crystal	symmetry	functional	net magnetic moment μ [μ_B/atom]
monoclinic FeTi2As	P21/m	r2SCAN	0.00